[r2SCAN+U] BiFe(BO3)2 [R-3]: cell volume (hexagonal axes, Z = 3) = 325.5 Å³
[DFT-PBEsol] magnesium cadmium telluride Mg₂CdTe₃ [No. 9]: unit-cell volume (Z = 4) = 806.8 Å³
[DFT (LDA)] MoW2Al6 [C222]: unit-cell volume = 266.3 Å³, number of formula units Z = 2
[PET-MAD-S 1.6+D3(BJ) (machine-learned potential)] CuI [P4/nmm]: cell volume (4 atoms) = 103.5 Å³
[DFT (r2SCAN)] B19 MoIr [No. 51]: unit cell volume (Z = 2) = 58.92 Å³, volume per atom = 14.73 Å³
[DFT-PBEsol] sylvite (potassium chloride): unit cell volume = 241.0 Å³, number of formula units Z = 4, volume per atom = 30.13 Å³
[DFT (r2SCAN)] RbNaPb₂SbAs [No. 8]: unit-cell volume = 826.3 Å³, number of formula units Z = 4, volume per atom = 34.43 Å³
[DFT-PBEsol] Ti2Fe3S4 [Cm]: unit cell volume = 251.3 Å³, number of atoms in the cell = 18
[r2SCAN+U] nickel manganese fluoride Ni₂MnF₆ [No. 136]: unit cell volume = 212.0 Å³, number of formula units Z = 2, volume per atom = 11.78 Å³
[DFT-PBE] Heusler MnCo₂Si [No. 225]: unit cell volume (16 atoms) = 179.5 Å³, volume per atom = 11.22 Å³
[DFT-PBEsol] intermetallic Pd₄Ag₃Au [No. 166]: unit cell volume (hexagonal axes) = 372.8 Å³, number of formula units Z = 3
[DFT (LDA)] C₂₄H₁₅PF₆O₈S₈ [No. 2]: cell volume V (Z = 1) = 643.6 Å³
[DFT (LDA)] κ-Fe₃AlC (remark: doubtful): conventional cell volume (Z = 1) = 49.02 Å³, volume per atom = 9.804 Å³
[SevenNet-l3i5 (machine-learned potential)] tungsten molybdenum nitride W₂MoN₃ [No. 187]: unit cell volume (6 atoms) = 62.38 Å³, volume per atom = 10.40 Å³
[hybrid DFT (HSE06)] Ba3Sr2SnS6 [C2]: conventional cell volume = 718.7 Å³, number of formula units Z = 2
[Tersoff (force field)] hexagonal-diamond germanium [No. 194]: conventional cell volume = 90.50 Å³, number of atoms in the cell = 4, volume per atom = 22.63 Å³
[hybrid DFT (HSE06)] CaAlTiN3 [Cc]: cell volume = 312.2 Å³, number of formula units Z = 4, volume per atom = 13.01 Å³
[r2SCAN+D3(BJ)] B₄N₂PAs [No. 25]: unit-cell volume = 103.5 Å³, number of formula units Z = 1
[DFT (r2SCAN)] tantalum titanium carbide Ta₄TiC₅ [No. 166]: unit-cell volume (hexagonal axes) = 327.9 Å³, number of atoms in the cell = 30
[BEEF-vdW] cadmium zinc telluride Cd₅ZnTe₆ [No. 156]: unit cell volume (12 atoms) = 433.1 Å³
[r2SCAN+SOC] Ta [Im-3m]: volume of the conventional unit cell (2 atoms) = 36.05 Å³, volume per atom = 18.02 Å³
[DFT (r2SCAN)] lithium beryllium nitride LiBe₄N₃ [No. 63]: conventional cell volume (32 atoms) = 252.8 Å³
[DFT-PBEsol] Ta5Rh4Pd [P4/mmm]: unit cell volume (10 atoms) = 154.6 Å³
[DFT (r2SCAN)] tin lead germanide SnPb₃Ge₄ [No. 38]: unit cell volume = 498.0 Å³, number of atoms in the cell = 16, volume per atom = 31.12 Å³